r2SCAN meta-GGA gives LiMgAlH6 (P-31c) a unit cell volume of 156.6 Å³, a number of atoms in the cell of 18 and a volume per atom of 8.700 Å³.
HSE06 hybrid DFT gives Al2CS (I-42d, No. 122) a cell volume V of 242.4 Å³, a number of formula units Z of 4 and a volume per atom of 15.15 Å³.
PET-OMat-S (machine-learned potential) predicts that Ti3Ge (Pm-3n, No. 223) has a volume of the unit cell of 128.4 Å³, a number of atoms in the cell of 8 and a volume per atom of 16.06 Å³.
r2SCAN meta-GGA gives CuInZrO4 (R3m) a volume of the unit cell (hexagonal axes, Z = 3) of 308.5 Å³.